Calculated properties

Si: silicon with 1 N and 2 Si added, structure 6d626b was studied in PBEsol, where its ΔE vs. initial structure equals 0.43 eV.

Within PBEsol, HfO2: the (−111) surface of monoclinic HfO2 with 3 F and 3 H added, structure 117a1a is found to have a ΔE vs. initial structure of -0.58 eV.